First-principles data

Q: What does PBEsol give for NiAs-type TiAs (P6_3/mmc, no. 194)?
A: The entropy at 298.15 K is 57.88 J/(mol K).

Task: estimate the PET-OMAD-S (machine-learned potential) result for wurtzite AlAs.
Answer: entropy at 298.15 K 56.92 J/(mol K)
Measurements on AlAs (cubic, F-43m) find a standard entropy of 60.2 J/(mol K) (298 K).

Q: What does PET-OMAD-S (machine-learned potential) give for In2NP (R3m)?
A: The entropy at 298.15 K is 113.08 J/(mol K).

Task: estimate the PET-OMAD-S (machine-learned potential) result for InPd2Au (P-3m1, no. 164).
Answer: entropy at 298.15 K 165.40 J/(mol K)

Task: estimate the PET-OMAD-S (machine-learned potential) result for hexagonal ZnS (at 2.5 GPa).
Answer: entropy at 298.15 K 57.54 J/(mol K)
In experiments on ZnS (cubic, F-43m) at ambient pressure, the standard entropy is 57.7 J/(mol K) (298 K).

Task: estimate the PET-OMAD-S (machine-learned potential) result for tetragonal PdO (P4_2/mmc, no. 131).
Answer: entropy at 298.15 K 41.60 J/(mol K)
As measured, it has a standard entropy of 38.9 J/(mol K) (298.15 K).

Q: What does PET-OMAD-S (machine-learned potential) give for ZnBeSeTe (R3m, no. 160)?
A: The entropy at 298.15 K is 124.64 J/(mol K).

Task: estimate the PET-OMAD-S (machine-learned potential) result for SiGe (R-3m).
Answer: entropy at 298.15 K 51.94 J/(mol K)